DFT results

Mo4CuGeC2 [P-6m2, no. 187] was studied in MACE-MPA-0 (machine-learned potential), where its bulk modulus equals 161 GPa.
Within HSE06 hybrid DFT, VBO4 [C2221, no. 20] is found to have a computed band gap of 4.31 eV.
Within HSE06 with spin–orbit coupling, SrYAgTe2S [Cmcm] is found to have a undoped conductivity over relaxation time (a, 900 K) of 0.0015 ×10¹⁸ per Ω m s, a undoped conductivity over relaxation time (b, 900 K) of 0.00089 ×10¹⁸ per Ω m s and a undoped conductivity over relaxation time (c, 900 K) of 0.00029 ×10¹⁸ per Ω m s.
SrSc2O4 [Cmcm, no. 63] was studied in r²SCAN+rVV10, averaged at 300 K, where its mean hole mass equals 3.43 mₑ.
Within r²SCAN+rVV10 with HSE06 band edges, Ag-site Pm in AgGaTe2 [I-42d, no. 122] (in the growth regime where the defect forms most readily) (remark: further charges may be stable) is found to have a formation energy with Fermi level at valence band top (charge +2) of 1.18 eV, a formation energy with Fermi level at valence band top (charge +1) of 1.90 eV and a formation energy with Fermi level at valence band top (charge 0) of 2.53 eV.
Ba3AlF9 [Pnma, no. 62] was studied in r²SCAN shifted to the HSE06 gap, where its refractive index at long wavelengths equals 1.50, its electronic permittivity equals 2.26, its refractive index at 589 nm equals 1.51, its birefringence at long wavelengths equals 0.011, its birefringence at 589 nm equals 0.012 and its Abbe number equals 99.
F on Se's site in KCu2NbSe4 [Ama2] (site 4b at 0.25 0.29 0.49) was studied in HSE06 hybrid DFT, where its transition level above valence band (+1/0) equals 1.33 eV, its transition level below conduction band (+1/0) equals 0.88 eV, its transition level above valence band (0/-1) equals 2.09 eV and its transition level below conduction band (0/-1) equals 0.12 eV.
Within DFT (PBEsol), Ru-site Mn in Ba2MgRuO6 [Fm-3m, no. 225] (1 out of 4) (remark: not the ground state) is found to have a density of states within about 0.4 eV of the Fermi level of 0.446 states/eV per atom, a spin polarisation near the Fermi level of 50.53 %, a net spin moment of the cell of 6.669 μB and a largest spin moment on one atom of 1.850 μB.
WTe4O5F20 [P-1, no. 2] was studied in r²SCAN+rVV10, where its formation energy equals -2.11 eV/atom.
Within r²SCAN+U, BiFeO4 [I41md, no. 109] is found to have a shear modulus of 75 GPa and a Young's modulus of 197 GPa.
O vacancy in HfTiO4 [P-1] (site 2i at 0.29 0.04 0.38) was studied in HSE06 hybrid DFT (remark: further charges may be stable), where its emission width at 300 K (hole capture at charge +1) equals 0.69 eV.
Fe2V2O7 [C2/c] was studied in SOGGA, where its density of states within about 0.4 eV of the Fermi level equals 0.498 states/eV per atom, its spin polarisation near the Fermi level equals -97.60 % and its largest spin moment on one atom equals 3.538 μB.
FeNi9Zn2 [P4/mmm, no. 123] was studied in r2SCAN meta-GGA, where its magnetisation equals 0.70 T and its spin polarisation at Fermi level equals -44 %.
Within r²SCAN with HSE06 band edges, antisite N on the Ga sublattice in Ga27As26N [P1, no. 1] (1a site at (0.26, 0.52, 0.93)) (remark: further charges may be stable) is found to have an emission width at 300 K (electron capture at charge +1) of 0.19 eV.
Within PBEsol+DMFT, Ca2SrCuO4 [Cmmm, no. 65] is found to have a largest lasting moment of a d shell in the paramagnet of 0.115 μB, a largest instantaneous moment of a d shell of 0.701 μB and a mass enhancement of the quasiparticles of 1.245.
Rb2Na2SiO4 [Pbca, no. 61] was studied in r2SCAN meta-GGA, where its electron density of states mass equals 0.48 m_e, its effective density of conduction states at 300 K equals 8.3e+18 per cm³, its distance to the next conduction band equals 1.00 eV, its hole mass equals 25 m_e, its hole density of states mass equals 14 m_e and its effective density of valence states at 300 K equals 1.3e+21 per cm³.